Calculated properties

compound  symmetry  functional  result
BaMg$_{4}$In$_{2}$  R$\bar{3}$m  r2SCAN  electric field gradient (EFG) V$_{zz}$ at barium nuclei -1.98 ×10²¹ V/m²; Ba quadrupolar asymmetry parameter η$_{Q}$ 0.00; magnitude of the Ba quadrupole coupling constant 11.3 MHz; max. NQR freq. (Ba) 5.66 MHz; electric field gradient (EFG) V$_{zz}$ at indium nuclei 1.64 ×10²¹ V/m²; In quadrupolar asymmetry parameter η$_{Q}$ 0.00
RhBi$_{2}$  Pnnm  r2SCAN+rVV10  electric field gradient (EFG) V$_{zz}$ at rhodium nuclei 4.50 ×10²¹ V/m²; Rh quadrupolar asymmetry parameter η$_{Q}$ 0.55; electric field gradient (EFG) V$_{zz}$ at bismuth nuclei -40.0 ×10²¹ V/m²; Bi quadrupolar asymmetry parameter η$_{Q}$ 0.37; magnitude of the Bi quadrupole coupling constant 408 MHz; max. NQR freq. (Bi) 67.2 MHz